First-principles data

r2SCAN+rVV10 gives ZnAuBa4 (space group P4/mmm) an absorption cross section per particle volume (C_abs/V) for a small sphere immersed in water, 400 to 700 nm of 39 μm²/μm³ and an absorption cross section per particle volume (C_abs/V) for a small sphere immersed in water, 700 to 1350 nm of 7.7 μm²/μm³. r²SCAN gives Sn4AgIr3La2 (space group P-4m2) an absorption cross section per particle volume (C_abs/V) for a small sphere immersed in water, 400 to 700 nm of 22 μm²/μm³ and an absorption cross section per particle volume (C_abs/V) for a small sphere immersed in water, 700 to 1350 nm of 7.2 μm²/μm³.